Simulation summary

Compound	Symmetry	Theory	Result
Pd5Ni2Si2Ge2	P3m1	MACE-MPA-0 (machine-learned potential)	conventional cell volume (11 atoms) 165.6 Å³; volume per atom 15.05 Å³
Tl4(OH)Cl3	P1	r2SCAN	conventional cell volume (9 atoms) 246.6 Å³
Ti₃AsO₂	P3̄m1, trigonal	r2SCAN+rVV10	conventional cell volume (6 atoms) 71.47 Å³
MgHfPd	P4/nmm, tetragonal	HSEsol	conventional cell volume 108.6 Å³; number of atoms in the cell 6
LiSbTe₂	R3m, rhombohedral	PET-MAD-S 1.6 (machine-learned potential)	conventional cell volume (hexagonal axes) 431.2 Å³; number of formula units Z 3
Ag₃Cu₃Al₂	Pmm2, orthorhombic	AM05	conventional cell volume (8 atoms) 114.5 Å³
ordered Mg₀.₂Zn₀.₄Hg₀.₄Te	Cm, monoclinic	r2SCAN	conventional cell volume (20 atoms) 644.0 Å³
NaPbBr₂Cl	Cmcm, orthorhombic	r2SCAN+rVV10	conventional cell volume 549.0 Å³; number of formula units Z 4
Li3Cu5Hf2S8	I-4m2	PBE	conventional cell volume (36 atoms) 725.8 Å³; volume per atom 20.16 Å³
Ti₄CO	P2/m, monoclinic	vdW-DF2	conventional cell volume (6 atoms) 79.60 Å³
BiBr3	C2/m	rVV10	conventional cell volume 569.3 Å³; number of formula units Z 4; volume per atom 35.58 Å³
TiSnO₄	I4₁/a, tetragonal	rigid-ion Morse (force field)	conventional cell volume (Z = 4) 274.9 Å³
NaCaDyZn₃O₆	P2₁2₁2₁, orthorhombic	r2SCAN	conventional cell volume 561.1 Å³; number of formula units Z 4
YMn2B6	Immm	r2SCAN	conventional cell volume 164.3 Å³; number of atoms in the cell 18
GdYbAl₂O₆	P3̄m1, trigonal	PBEsol	conventional cell volume 116.3 Å³; number of formula units Z 1; volume per atom 11.63 Å³
Li4Zn2(CN2)2C	I-4m2	r2SCAN	conventional cell volume (Z = 2) 306.3 Å³
perovskite Ti₃AlC	-	HSE06	conventional cell volume (Z = 1) 71.26 Å³
LiLa₂Lu₅Pd₄	P4/mmm, tetragonal	r2SCAN	conventional cell volume 286.6 Å³; number of formula units Z 1; volume per atom 23.88 Å³
barium metaphosphate	P2₁/c, monoclinic	r2SCAN	conventional cell volume (36 atoms) 506.2 Å³
L12 Fe₃Pt	Pm3̄m, cubic	MACE-MPA-0 (a learned potential that was trained on PBE), at its own relaxed structure and not DFT's	conventional cell volume (4 atoms) 52.36 Å³; volume per atom 13.09 Å³
Mn₅FeAu₂N₂	I4/mmm, tetragonal	PBEsol	conventional cell volume 237.4 Å³; number of atoms in the cell 20
MgAu₂SnSe₃Te	Cm, monoclinic	sX-LDA	conventional cell volume 436.0 Å³; number of atoms in the cell 16; volume per atom 27.25 Å³
Rb₂I₂ClF₃	Pm, monoclinic	r2SCAN+rVV10	conventional cell volume 234.1 Å³; number of atoms in the cell 8
La₄As₂I₃	P3̄m1, trigonal	r2SCAN+rVV10	conventional cell volume 309.3 Å³; number of formula units Z 1; volume per atom 34.37 Å³
In₂GaS	Cmcm, orthorhombic	HSE06	conventional cell volume 362.0 Å³; number of atoms in the cell 16; volume per atom 22.62 Å³
CPN₃	P2₁, monoclinic	r2SCAN+rVV10	conventional cell volume (10 atoms) 85.00 Å³
tetragonal perovskite lead titanate	-	r2SCAN+rVV10	conventional cell volume 63.20 Å³; number of formula units Z 1
Nowotny–Juza lithium zinc phosphide	-	rSCAN	conventional cell volume (12 atoms) 185.6 Å³; volume per atom 15.46 Å³
BaSrAu4O8	I-4	PBE	conventional cell volume (28 atoms) 427.3 Å³
ordered In₀.₅Ga₀.₅Bi	P4̄m2, tetragonal	PBEsol	conventional cell volume 109.4 Å³; number of atoms in the cell 4; volume per atom 27.34 Å³
C₁₆H₆Cl₂N₄	P2₁/c, monoclinic	r2SCAN+D3(BJ)	conventional cell volume (56 atoms) 626.4 Å³
CrCuAl	P4/nmm, tetragonal	MACE-MPA-0 (machine-learned potential)	conventional cell volume (Z = 2) 75.54 Å³; volume per atom 12.59 Å³